## AgCuSe [Cmcm]
r2SCAN results
electric field gradient Vzz at Se: -9.78 ×10²¹ V/m²
η of the EFG at Se: 0.15

## BaFeN3 [C2/m]
r2SCAN results
electric field gradient Vzz at Ba: 4.02 ×10²¹ V/m²
η of the EFG at Ba: 0.49
Ba quadrupolar coupling constant CQ (absolute value): 22.9 MHz
frequency of the uppermost Ba NQR line: 11.9 MHz
electric field gradient Vzz at Fe: 10.7 ×10²¹ V/m²
η of the EFG at Fe: 0.92

## Sr2UNpN6 [C2/m]
r2SCAN results
electric field gradient Vzz at Sr: -2.17 ×10²¹ V/m²
η of the EFG at Sr: 0.12
Sr quadrupolar coupling constant CQ (absolute value): 16.0 MHz
frequency of the uppermost Sr NQR line: 2.67 MHz

## V4InC2S [P-6m2]
r2SCAN results
electric field gradient Vzz at In: -20.3 ×10²¹ V/m²
η of the EFG at In: 0.00
In quadrupolar coupling constant CQ (absolute value): 379 MHz
frequency of the uppermost In NQR line: 63.1 MHz
electric field gradient Vzz at C: 0.39 ×10²¹ V/m²
η of the EFG at C: 0.00

## CaRh2B2 [Fddd]
r2SCAN results
electric field gradient Vzz at Ca: 2.62 ×10²¹ V/m²
η of the EFG at Ca: 0.01
Ca quadrupolar coupling constant CQ (absolute value): 2.58 MHz
frequency of the uppermost Ca NQR line: 0.554 MHz
electric field gradient Vzz at Rh: 9.40 ×10²¹ V/m²
η of the EFG at Rh: 0.07

## Sr2BiRuO6 [P21/c]
r2SCAN results
electric field gradient Vzz at Sr: -4.87 ×10²¹ V/m²
η of the EFG at Sr: 0.08
Sr quadrupolar coupling constant CQ (absolute value): 35.9 MHz
frequency of the uppermost Sr NQR line: 5.99 MHz
electric field gradient Vzz at Bi: -4.23 ×10²¹ V/m²
η of the EFG at Bi: 0.35

## FrCo5Se8 [C2/m]
r2SCAN results
electric field gradient Vzz at Fr: 17.3 ×10²¹ V/m²
η of the EFG at Fr: 0.86

## SrPb2USe6 [R3]
r2SCAN+rVV10 results
electric field gradient Vzz at Sr: 1.95 ×10²¹ V/m²
η of the EFG at Sr: 0.00
Sr quadrupolar coupling constant CQ (absolute value): 14.3 MHz
frequency of the uppermost Sr NQR line: 2.39 MHz

## LaPtIn6 [P4/mmm]
r2SCAN results
electric field gradient Vzz at La: 7.05 ×10²¹ V/m²
η of the EFG at La: 0.00
La quadrupolar coupling constant CQ (absolute value): 35.1 MHz
frequency of the uppermost La NQR line: 7.52 MHz

## Zr6Pt2P [P-62m]
r2SCAN results
electric field gradient Vzz at P: -1.97 ×10²¹ V/m²
η of the EFG at P: 0.00

## CsLiPdF6 [P312]
r2SCAN results
electric field gradient Vzz at Cs: -15.6 ×10²¹ V/m²
η of the EFG at Cs: 0.00
Cs quadrupolar coupling constant CQ (absolute value): 1.29 MHz
frequency of the uppermost Cs NQR line: 0.277 MHz
electric field gradient Vzz at Li: 0.021 ×10²¹ V/m²
η of the EFG at Li: 0.00

## Mg3Cu2Al [Fd-3m]
r2SCAN results
electric field gradient Vzz at Mg: -1.08 ×10²¹ V/m²
η of the EFG at Mg: 0.45
Mg quadrupolar coupling constant CQ (absolute value): 5.19 MHz
frequency of the uppermost Mg NQR line: 1.50 MHz
electric field gradient Vzz at Cu: -0.98 ×10²¹ V/m²
η of the EFG at Cu: 0.00

## Y2Co3NiAs4 [P-4m2]
r2SCAN results
electric field gradient Vzz at Y: -0.28 ×10²¹ V/m²
η of the EFG at Y: 0.06
electric field gradient Vzz at Ni: -3.25 ×10²¹ V/m²
η of the EFG at Ni: 0.00
Ni quadrupolar coupling constant CQ (absolute value): 12.7 MHz
frequency of the uppermost Ni NQR line: 6.36 MHz

## CaCo2Ge2 [I4/mmm]
r2SCAN results
electric field gradient Vzz at Ca: -1.56 ×10²¹ V/m²
η of the EFG at Ca: 0.00
Ca quadrupolar coupling constant CQ (absolute value): 1.54 MHz
frequency of the uppermost Ca NQR line: 0.329 MHz
electric field gradient Vzz at Co: -2.77 ×10²¹ V/m²
η of the EFG at Co: 0.00

## LaIr2B2N [I4/mmm]
r2SCAN results
electric field gradient Vzz at La: -9.11 ×10²¹ V/m²
η of the EFG at La: 0.00
La quadrupolar coupling constant CQ (absolute value): 45.4 MHz
frequency of the uppermost La NQR line: 9.73 MHz
η of the EFG at B: 0.00

## CaAg2ZrF8 [I-4]
r2SCAN results
electric field gradient Vzz at Ca: 0.81 ×10²¹ V/m²
η of the EFG at Ca: 0.00
Ca quadrupolar coupling constant CQ (absolute value): 0.794 MHz
frequency of the uppermost Ca NQR line: 0.170 MHz
electric field gradient Vzz at Zr: -3.82 ×10²¹ V/m²
η of the EFG at Zr: 0.00

## Cu2NiGaS4 [I-42m]
r2SCAN results
electric field gradient Vzz at Cu: 0.87 ×10²¹ V/m²
η of the EFG at Cu: 0.67
Cu quadrupolar coupling constant CQ (absolute value): 4.65 MHz
frequency of the uppermost Cu NQR line: 2.49 MHz
electric field gradient Vzz at Ni: 4.64 ×10²¹ V/m²
η of the EFG at Ni: 0.66

## CuSc5Se4 [I4/m]
r2SCAN results
electric field gradient Vzz at Cu: -4.56 ×10²¹ V/m²
η of the EFG at Cu: 0.00
Cu quadrupolar coupling constant CQ (absolute value): 24.3 MHz
frequency of the uppermost Cu NQR line: 12.1 MHz
electric field gradient Vzz at Se: -2.59 ×10²¹ V/m²
η of the EFG at Se: 0.96

## RbKBeH4 [Cmcm]
r2SCAN results
electric field gradient Vzz at Rb: -4.94 ×10²¹ V/m²
η of the EFG at Rb: 0.50
Rb quadrupolar coupling constant CQ (absolute value): 16.0 MHz
frequency of the uppermost Rb NQR line: 8.31 MHz
electric field gradient Vzz at K: 2.77 ×10²¹ V/m²
η of the EFG at K: 0.19

## Ir6InB5 [C2/m]
r2SCAN results
electric field gradient Vzz at In: 19.8 ×10²¹ V/m²
η of the EFG at In: 0.21
In quadrupolar coupling constant CQ (absolute value): 371 MHz
frequency of the uppermost In NQR line: 61.5 MHz

## Cs6TlTe4 [P63mc]
r2SCAN+rVV10 results
electric field gradient Vzz at Tl: -2.20 ×10²¹ V/m²
η of the EFG at Tl: 0.00

## La5MgIr3O16 [P-1]
r2SCAN results
electric field gradient Vzz at Mg: 0.61 ×10²¹ V/m²
η of the EFG at Mg: 0.82
Mg quadrupolar coupling constant CQ (absolute value): 2.92 MHz
frequency of the uppermost Mg NQR line: 0.795 MHz

## BeCr2Se4 [Fd-3m]
r2SCAN results
electric field gradient Vzz at Be: 0.013 ×10²¹ V/m²
η of the EFG at Be: 0.00
Be quadrupolar coupling constant CQ (absolute value): 0.016 MHz
frequency of the uppermost Be NQR line: 0.008 MHz
electric field gradient Vzz at Cr: 0.23 ×10²¹ V/m²
η of the EFG at Cr: 0.53

## HfTiZn6 [P4/mmm]
r2SCAN results
electric field gradient Vzz at Hf: 3.20 ×10²¹ V/m²
η of the EFG at Hf: 0.00
Hf quadrupolar coupling constant CQ (absolute value): 260 MHz
frequency of the uppermost Hf NQR line: 55.8 MHz
electric field gradient Vzz at Ti: -0.77 ×10²¹ V/m²
η of the EFG at Ti: 0.00

## cadmium germanium nitride [I-42d]
r2SCAN results
electric field gradient Vzz at Cd: 10.9 ×10²¹ V/m²
η of the EFG at Cd: 0.00
electric field gradient Vzz at Ge: -0.89 ×10²¹ V/m²
η of the EFG at Ge: 0.00
Ge quadrupolar coupling constant CQ (absolute value): 4.24 MHz
frequency of the uppermost Ge NQR line: 0.707 MHz

## C14H13N5OZn [P-1]
r2SCAN+rVV10 results
electric field gradient Vzz at Zn: 5.25 ×10²¹ V/m²
η of the EFG at Zn: 0.31
Zn quadrupolar coupling constant CQ (absolute value): 15.5 MHz
frequency of the uppermost Zn NQR line: 4.57 MHz
electric field gradient Vzz at O: 13.5 ×10²¹ V/m²
η of the EFG at O: 0.95

## Ba3Al2SnSi [Imm2]
r2SCAN results
electric field gradient Vzz at Sn: -3.76 ×10²¹ V/m²
η of the EFG at Sn: 0.56
electric field gradient Vzz at Si: 1.39 ×10²¹ V/m²
η of the EFG at Si: 0.43

## TaNb12Rh3 [Pmmm]
r2SCAN results
electric field gradient Vzz at Ta: 3.49 ×10²¹ V/m²
η of the EFG at Ta: 0.90
Ta quadrupolar coupling constant CQ (absolute value): 267 MHz
frequency of the uppermost Ta NQR line: 52.3 MHz

## V4Mo2Al3 [C2/m]
r2SCAN results
electric field gradient Vzz at Mo: -4.18 ×10²¹ V/m²
η of the EFG at Mo: 0.95
Mo quadrupolar coupling constant CQ (absolute value): 2.22 MHz
frequency of the uppermost Mo NQR line: 0.593 MHz

## ZnInF3 [Cmcm]
r2SCAN+rVV10 results
electric field gradient Vzz at Zn: 1.99 ×10²¹ V/m²
η of the EFG at Zn: 0.15
Zn quadrupolar coupling constant CQ (absolute value): 5.88 MHz
frequency of the uppermost Zn NQR line: 1.75 MHz
electric field gradient Vzz at In: -12.8 ×10²¹ V/m²
η of the EFG at In: 0.07

## HfTaTe4 [C2/m]
r2SCAN+rVV10 results
electric field gradient Vzz at Hf: -14.7 ×10²¹ V/m²
η of the EFG at Hf: 0.24
Hf quadrupolar coupling constant CQ (absolute value): 1202 MHz
frequency of the uppermost Hf NQR line: 256 MHz
electric field gradient Vzz at Ta: -16.5 ×10²¹ V/m²
η of the EFG at Ta: 0.33

## Sr8SnBi5 [I-4]
r2SCAN+rVV10 results
electric field gradient Vzz at Sn: 0.65 ×10²¹ V/m²
η of the EFG at Sn: 0.00